Computed values

Rb2NiMnBr6 (space group P4/mbm) / r²SCAN+U+rVV10 / energy relative to the most stable decomposition products 36 meV/atom
C15 Laves phase TaV2 / r²SCAN / enthalpy of formation -0.12 eV/atom
lithium hexafluorotitanate (Li2TiF6) (space group P4_2/mnm) / r²SCAN+rVV10 (remark: without LO-TO splitting) / top zone-centre optical mode 715 cm⁻¹
tin(IV) sulfide (SnS2) (space group Pmmn) / HSE06+D3 / enthalpy of formation -0.44 eV/atom; vs expt.: SnS2 (P-3m1): formation enthalpy = -154 kJ/mol (298 K)
HO–Si(O)–O–Si–NH2 surface dimer at +1% strain / GGA-PBE / E_strain + E_steric 0.21 eV per dimer / ionisation energy I 4.02 eV
Ta2WCN2 (space group P-6m2) / PET-MAD-S 1.6 (machine-learned potential) (remark: without LO-TO splitting) / top zone-centre optical mode 738 cm⁻¹
Li2Pt (space group P6/mmm) / r²SCAN / enthalpy of formation -0.56 eV/atom
MnV2Br6 (space group Pnn2) / r²SCAN+rVV10 / volumetric mass density 4.65 g/cm³ / cohesive energy 3.68 eV/atom